Ag5Cu3 (P4/mmm) by SOGGA11 => conventional cell volume (Z = 1) 130.3 Å³